Calculated properties

ordered Hg0.5Cd0.5Se0.5S0.5 (R3m), Li substituting for Hg (LiHg)
functional: hybrid DFT (HSE06)
charge-state transition level (0/-1) referenced to the VBM: 0.03 eV
charge-state transition level (0/-1) under the CBM: 0.66 eV

CuAl3As2Se2 (P-4m2), As vacancy
functional: DD-RSH-CAM
remark: further charges may be stable
charge-state transition level (+1/-1) referenced to the VBM: 1.10 eV
charge-state transition level (+1/-1) under the CBM: 1.34 eV
charge-state transition level (-1/-2) referenced to the VBM: 2.31 eV
charge-state transition level (-1/-2) under the CBM: 0.13 eV
charge-state transition level (-2/-3) referenced to the VBM: 2.40 eV
charge-state transition level (-2/-3) under the CBM: 0.04 eV

Bi12SnO20 (I23), Cl substituting for O (ClO), site 8c at 0.19 0.19 0.19
functional: hybrid DFT (HSE06)
charge-state transition level (+1/-1) referenced to the VBM: 3.19 eV
charge-state transition level (+1/-1) under the CBM: 0.32 eV

Sr6ZrO8 (Fm-3m), Sr vacancy (VSr)
functional: r2SCAN with HSE06 band edges
charge-state transition level (-1/-2) referenced to the VBM: 1.55 eV
charge-state transition level (-1/-2) under the CBM: 3.75 eV

xenotime-type HoAsO4, N substituting for O (NO)
functional: r2SCAN with HSE06 band edges
remark: 4f levels left out
charge-state transition level (+3/+2) referenced to the VBM: 0.56 eV
charge-state transition level (+3/+2) under the CBM: 5.51 eV
charge-state transition level (+2/+1) referenced to the VBM: 0.91 eV
charge-state transition level (+2/+1) under the CBM: 5.17 eV
charge-state transition level (+1/0) referenced to the VBM: 1.52 eV
charge-state transition level (+1/0) under the CBM: 4.55 eV

α-Al2O3 (R-3c), Cl–Y complex (ClO–YAl)
functional: DFT (r2SCAN)
remark: the host may rearrange around Cl_O–Y_Al(-1)
charge-state transition level (+1/-1) referenced to the VBM: 7.18 eV

Sn2O(SO4) (P-421c), In on Sn's site, site 8e at 0.02 0.29 0.76
functional: r2SCAN with HSE06 band edges
charge-state transition level (+3/+1) referenced to the VBM: 0.95 eV
charge-state transition level (+3/+1) under the CBM: 3.64 eV
charge-state transition level (+1/-1) referenced to the VBM: 1.86 eV
charge-state transition level (+1/-1) under the CBM: 2.74 eV

Li8Nb2O9 (P-1), Li on Nb's site, site 2i at 0.14 0.12 0.86
functional: r2SCAN with HSE06 band edges
remark: further charges may be stable
charge-state transition level (-2/-3) referenced to the VBM: 2.69 eV
charge-state transition level (-2/-3) under the CBM: 2.25 eV
charge-state transition level (-3/-4) referenced to the VBM: 3.20 eV
charge-state transition level (-3/-4) under the CBM: 1.74 eV

K3Al2As3 (P21/m), O on As's site, site 2e at 0.67 0.25 0.26
functional: r2SCAN+rVV10 with HSE06 band edges
remark: further charges may be stable
charge-state transition level (+1/-1) referenced to the VBM: 1.63 eV
charge-state transition level (+1/-1) under the CBM: 0.46 eV

YInO3 (P63cm), O vacancy, site 6c at 0.31 0 0.1
functional: hybrid DFT (HSE06)
remark: further charges may be stable
charge-state transition level (+2/+1) referenced to the VBM: 2.86 eV
charge-state transition level (+2/+1) under the CBM: 0.73 eV
charge-state transition level (+1/0) referenced to the VBM: 2.90 eV
charge-state transition level (+1/0) under the CBM: 0.69 eV

ordered Hf0.25Ti0.75O2 (P-1), Hf-on-Ti antisite (HfTi), site 2i at 0.22 0.28 0.72
functional: DD-RSH-CAM
remark: further charges may be stable
charge-state transition level (+2/0) referenced to the VBM: 0.79 eV
charge-state transition level (+2/0) under the CBM: 4.08 eV

KBi4F13 (I-4), interstitial H atom (H_i)
functional: hybrid DFT (HSE06)
charge-state transition level (+1/-1) referenced to the VBM: 4.75 eV
charge-state transition level (+1/-1) under the CBM: 1.85 eV

KLaTe2 (R-3m), Zr on La's site
functional: hybrid DFT (HSE06)
remark: further charges may be stable
charge-state transition level (+1/0) referenced to the VBM: 1.70 eV
charge-state transition level (+1/0) under the CBM: 0.50 eV

monoclinic HfO2 (P2_1/c), In–Li complex (In_Hf–Li_i)
functional: DFT (r2SCAN)
remark: some electrons of In_Hf–Li_i(-2) may be the host's own
charge-state transition level (0/-2) referenced to the VBM: 4.74 eV

orthorhombic CaZrO3 (Pnma), interstitial H atom (H_i)
functional: r2SCAN with HSE06 band edges
charge-state transition level (+1/-1) referenced to the VBM: 4.22 eV
charge-state transition level (+1/-1) under the CBM: 1.42 eV

wurtzite ZnO (P63mc), Li on Zn's site next to Na on Zn's site
functional: PBE0
charge-state transition level (-1/-2) referenced to the VBM: 1.43 eV

Cs3LiTi7O16 (P1), N substituting for O (NO), site 1a at 0.45 0.33 0.58
functional: r2SCAN with HSE06 band edges
remark: further charges may be stable
charge-state transition level (+3/+2) referenced to the VBM: 1.49 eV
charge-state transition level (+3/+2) under the CBM: 3.07 eV
charge-state transition level (+2/-1) referenced to the VBM: 1.64 eV
charge-state transition level (+2/-1) under the CBM: 2.92 eV

ordered In0.5Al0.5P (I-42d), Al vacancy (VAl)
functional: hybrid DFT (HSE06)
charge-state transition level (+3/+1) referenced to the VBM: 0.53 eV
charge-state transition level (+3/+1) under the CBM: 1.83 eV
charge-state transition level (-2/-3) referenced to the VBM: 1.51 eV
charge-state transition level (-2/-3) under the CBM: 0.84 eV

beta-Si3N4 (P63/m), P on Si's site next to a vacancy of Si
functional: hybrid DFT (HSE06)
remark: the host may rearrange around P_Si–v_Si(+1); the host may rearrange around P_Si–v_Si(0); P_Si–v_Si can rearrange into a lower defect
charge-state transition level (+1/0) referenced to the VBM: 0.23 eV
charge-state transition level (+1/0) under the CBM: 5.54 eV

CaCu2O4 (I4_1/a), Cu vacancy (VCu)
functional: hybrid DFT (HSE06)
charge-state transition level (+2/+1) referenced to the VBM: 0.41 eV
charge-state transition level (+2/+1) under the CBM: 1.86 eV

ordered ZnSe0.75S0.25 (P-43m), Al substituting for Zn (AlZn)
functional: r2SCAN with HSE06 band edges
charge-state transition level (+1/0) referenced to the VBM: 2.56 eV
charge-state transition level (+1/0) under the CBM: 0.02 eV

BeSiAsP (I2_12_12_1), Cr substituting for Be (CrBe)
functional: r2SCAN with HSE06 band edges
charge-state transition level (+1/0) referenced to the VBM: 0.76 eV
charge-state transition level (+1/0) under the CBM: 0.77 eV
charge-state transition level (0/-1) referenced to the VBM: 1.37 eV
charge-state transition level (0/-1) under the CBM: 0.16 eV

AgMg2InS4 (I-42m), Al substituting for Mg (AlMg)
functional: hybrid DFT (HSE06)
remark: further charges may be stable
charge-state transition level (+1/0) referenced to the VBM: 2.76 eV
charge-state transition level (+1/0) under the CBM: 0.06 eV

zinc-blende GaAs (F-43m), Be on Ga's site next to Ga on As's site
functional: DFT (r2SCAN)
charge-state transition level (+1/0) referenced to the VBM: -0.06 eV
charge-state transition level (0/-1) referenced to the VBM: 0.18 eV
charge-state transition level (-1/-2) referenced to the VBM: 0.90 eV